formula	symmetry	theory	remark	result
LiMgAsO4	No. 62	r²SCAN	-	mean phonon frequency (Li) 315 cm-1; mean phonon frequency (Mg) 313 cm-1; mean phonon frequency (As) 334 cm-1; mean phonon frequency (O) 472 cm-1
K2U3O8(TeO3)2	No. 2	r²SCAN	-	mean Bader basin volume (K) 20.0 Å³; mean Bader basin volume (U) 14.5 Å³; mean Bader basin volume (Te) 20.9 Å³; mean Bader basin volume (O) 16.4 Å³
Cd4Te3Se	R3m	r²SCAN with spin–orbit coupling	The undoped crystal's own electrons and holes change the coefficient by 10 μV/K or more up to 10¹⁹ per cm³ at 900 K, and the second set's often at heavier doping and lower temperature too. Those values hang on the gap, and on giving electrons and holes the same relaxation time. r2SCAN usually makes a gap too narrow. HSE06 gives these bands a gap of 0.91 eV	undoped Seebeck coefficient (300 K) -540 μV/K; undoped Seebeck coefficient (600 K) -327 μV/K; undoped Seebeck coefficient (900 K) -239 μV/K
Ca2Zn5Sn	No. 63	r²SCAN	-	wavelength (dip in reflectance) 440 nm; reflectance (dip in reflectance) 52 %
Zr3Si2	No. 127	r²SCAN	-	width of the hyperbolic range of photon energy 0.00 eV; chroma C* 5; lightness L* 75; redness a* 0.00; yellowness b* 5; least plasma energy over polarisations 3.47 eV
La3RuSbSiO2Cl	No. 129	r²SCAN+rVV10	-	volume 20.9 Å³ per atom
RbTiP2O7	P21/c	r²SCAN+U	-	site moments (Ti) 0.71 μB
Rb2PuSi3O9	No. 176	r²SCAN+U	-	magnetic moment 0.27 μB per atom